Task: estimate the r²SCAN result for Ag5Al (C2/m).
Answer: second-order elastic constant C11 160 GPa, second-order elastic constant C12 86.7 GPa, second-order elastic constant C13 75.6 GPa, second-order elastic constant C22 161 GPa, second-order elastic constant C23 75.7 GPa and second-order elastic constant C33 170 GPa

Task: estimate the r²SCAN result for Sr3Mg2Ag4 (C2/m).
Answer: second-order elastic constant C44 19.2 GPa, second-order elastic constant C55 13.3 GPa, second-order elastic constant C66 15.4 GPa, second-order elastic constant C15 0.5 GPa, second-order elastic constant C25 3.6 GPa and second-order elastic constant C35 0.3 GPa

Q: What does r²SCAN give for MnNi6Rh2 (C2/m)?
A: The second-order elastic constant C44 is 144 GPa, the second-order elastic constant C55 is 120 GPa, the second-order elastic constant C66 is 138 GPa, the second-order elastic constant C15 is -3.8 GPa, the second-order elastic constant C25 is -0.7 GPa and the second-order elastic constant C35 is -0.7 GPa.

Task: estimate the r²SCAN result for CdHg2O6S (P-1).
Answer: second-order elastic constant C44 14.5 GPa, second-order elastic constant C55 6.4 GPa, second-order elastic constant C66 19.7 GPa, second-order elastic constant C14 -8.9 GPa, second-order elastic constant C15 1.1 GPa and second-order elastic constant C16 -2.9 GPa

Q: What does r²SCAN give for GaPd2Sc (Fm-3m)?
A: The second-order elastic constant C11 is 166 GPa, the second-order elastic constant C12 is 129 GPa and the second-order elastic constant C44 is 54.1 GPa.

Q: What does r²SCAN give for Au5Ca4Ga3 (Cm)?
A: The second-order elastic constant C46 is -4.2 GPa.

Q: What does r²SCAN give for CuGa5Ru4 (P4/mmm)?
A: The second-order elastic constant C11 is 292 GPa, the second-order elastic constant C12 is 156 GPa, the second-order elastic constant C13 is 144 GPa, the second-order elastic constant C33 is 309 GPa, the second-order elastic constant C44 is 93.7 GPa and the second-order elastic constant C66 is 102 GPa.

Q: What does r²SCAN give for Eu3WO6(BO3) (P63)?
A: The second-order elastic constant C11 is 197 GPa, the second-order elastic constant C12 is 76.7 GPa, the second-order elastic constant C13 is 31.0 GPa, the second-order elastic constant C33 is 150 GPa and the second-order elastic constant C44 is 40.9 GPa.

Task: estimate the r²SCAN+rVV10 result for InAsSe (Pnma).
Answer: second-order elastic constant C11 52.8 GPa, second-order elastic constant C12 14.4 GPa, second-order elastic constant C13 -0.3 GPa, second-order elastic constant C22 84.0 GPa, second-order elastic constant C23 18.0 GPa and second-order elastic constant C33 33.4 GPa

Task: estimate the r²SCAN+rVV10 result for CaAg2SiSe4 (I222).
Answer: second-order elastic constant C44 10.9 GPa, second-order elastic constant C55 13.1 GPa and second-order elastic constant C66 12.5 GPa

Task: estimate the r²SCAN result for GaIrS2Sn (Cm).
Answer: second-order elastic constant C46 -14.7 GPa

Task: estimate the r²SCAN result for N6ScZr5 (C2/m).
Answer: second-order elastic constant C44 186 GPa, second-order elastic constant C55 184 GPa, second-order elastic constant C66 161 GPa, second-order elastic constant C15 -32.9 GPa, second-order elastic constant C25 36.1 GPa and second-order elastic constant C35 -2.6 GPa